Calculated properties

crystal & symmetry & system & method & remark & mask's difference in best focus between two pitches [nm] & thickness for an optical density of 3 at 193 nm [nm] & contrast of the mask's dense lines [%] & film's refractive index n at 193 nm & film's extinction coefficient k at 193 nm \\
\hline
Hf2FeSi2 & C2/m & gap: HSE06 & an index that was given by hand & with an index that was given by hand & 14.1 & 54 & 92.6 & 0.95 & 2.10 \\